Computed values

When cubic Be$_2$Pd (Fm$\bar{3}$m) is calculated with DFT-r2SCAN, the unit-cell volume is 150.6 Å³ and the number of atoms in the cell is 12. When tetragonal Rh$_2$VHf$_3$ (P4/mmm) is calculated with DFT-r2SCAN, the unit-cell volume is 105.1 Å³, the number of atoms in the cell is 6 and the volume per atom is 17.52 Å³. When orthorhombic ZnIn$_2$N (Cmcm) is calculated with PET-OMat-S (machine-learned potential), the unit-cell volume is 284.6 Å³ and the number of formula units Z is 4. We ran GFN1-xTB (tight binding) on trigonal Sn$_7$Ge$_4$C (P3m1) and found that its unit-cell volume is 325.6 Å³ and its number of atoms in the cell is 12. When AlB2N3 (Imm2) is calculated with TM, the unit-cell volume (12 atoms) is 86.92 Å³. We ran r2SCAN+D3(BJ)-ATM+SOC on monoclinic PtPdK$_4$S$_4$ (Cm) and found that its unit-cell volume is 488.1 Å³, its number of atoms in the cell is 20 and its volume per atom is 24.40 Å³. We ran DFT-PBEsol on CsInBiH (P3m1) and found that its unit-cell volume is 128.6 Å³ and its number of atoms in the cell is 4. We ran DFT-r2SCAN on monoclinic Bi$_2$LaTe$_2$I$_5$ (Pm) and found that its unit-cell volume is 858.2 Å³ and its number of atoms in the cell is 20. We ran PET-OMAD-S (machine-learned potential) on MoNb2N3 (P-3m1) and found that its unit-cell volume (6 atoms) is 61.83 Å³ and its volume per atom is 10.31 Å³. We ran DFT (LDA) on rhombohedral TlRbI$_2$ (R3m) and found that its unit-cell volume (hexagonal axes) is 499.6 Å³ and its number of formula units Z is 3. When sodalite-type LaB$_3$C$_3$ is calculated with DFT-r2SCAN, the unit-cell volume (Z = 2) is 118.6 Å³. When K2NiF4-type barium orthoplumbate is calculated with DFT-r2SCAN, the unit-cell volume is 248.6 Å³ and the number of formula units Z is 2. When tetragonal Zn$_2$BaAs$_2$ is calculated with DFT-r2SCAN, the unit-cell volume (Z = 2) is 230.4 Å³ and the volume per atom is 23.04 Å³. We ran SevenNet-0 (machine-learned potential) on tetragonal TiInCN (P4/mmm) (remark: doubtful: it relaxed to a cell whose proportions differ from the given one's by over 8%) and found that its unit-cell volume (4 atoms) is 47.03 Å³. When trigonal Au$_3$RbO$_2$ (P$\bar{3}$m1) is calculated with MACE-MPA-0 (machine-learned potential), the unit-cell volume (6 atoms) is 166.8 Å³ and the volume per atom is 27.80 Å³. When cubic lead scandium niobate is calculated with DFT-r2SCAN, the unit-cell volume is 538.0 Å³ and the number of atoms in the cell is 40. We ran PET-OMAD-S (machine-learned potential) on HfSnO4 (Cmmm) and found that its unit-cell volume is 147.6 Å³, its number of formula units Z is 2 and its volume per atom is 12.30 Å³. When tetragonal ZnMgGeSiAs$_4$ (I$\bar{4}$) is calculated with DFT-PBEsol, the unit-cell volume is 367.7 Å³ and the number of formula units Z is 2. When Al6PAs5 (R3) is calculated with GFN1-xTB (tight binding), the unit-cell volume (hexagonal axes, Z = 3) is 776.7 Å³. We ran DFT-r2SCAN on trigonal VCaRbCl$_6$ (P312) and found that its unit-cell volume is 279.5 Å³ and its number of formula units Z is 1. We ran DFT-PBE on KMo3S3 (P63/m) and found that its unit-cell volume is 306.1 Å³ and its number of formula units Z is 2. When trigonal MgSiF$_6$ (magnesium fluorosilicate) (P$\bar{3}$1c) is calculated with DFT-r2SCAN, the unit-cell volume (16 atoms) is 169.9 Å³ and the volume per atom is 10.62 Å³. We ran r2SCAN+rVV10 on tetragonal Bi$_2$SnCa (I$\bar{4}$2d) and found that its unit-cell volume (16 atoms) is 617.3 Å³. We ran DFT (LDA) on CsLiMgS2 (I-4m2) and found that its unit-cell volume (10 atoms) is 229.8 Å³.